Calculations on CI2Se4 (#33) with PET-OMat-S+D3(BJ) (machine-learned potential) (remark: doubtful: it relaxed to a cell whose proportions differ from the given one's by over 8%) yield a cell volume of 821.3 Å³, a number of formula units Z of 4 and a volume per atom of 29.33 Å³. With DFT (PBEsol), we obtain for Cu2O3 (#43) a cell volume of 389.8 Å³, a number of atoms in the cell of 40 and a volume per atom of 9.744 Å³. Calculations on WZ GaAs with PET-MAD-S 1.6 (machine-learned potential) yield a cell volume of 91.35 Å³ and a number of atoms in the cell of 4. Calculations on BaCa3O4 (#65) with hybrid DFT (HSE06) yield a cell volume of 250.6 Å³ and a number of formula units Z of 2. With DFT (PBEsol), we obtain for Zr2NbMn2 (#71) a cell volume of 167.5 Å³, a number of atoms in the cell of 10 and a volume per atom of 16.75 Å³. Calculations on RbAgAlF6 (#5) with DFT (r2SCAN) yield a cell volume (18 atoms) of 306.6 Å³ and a volume per atom of 17.03 Å³. With DFT (r2SCAN), we obtain for SrCaGaGeN (#11) a cell volume (10 atoms) of 218.0 Å³ and a volume per atom of 21.80 Å³. Calculations on B11 TiAg (P4/nmm) with r²SCANh yield a cell volume (4 atoms) of 68.36 Å³.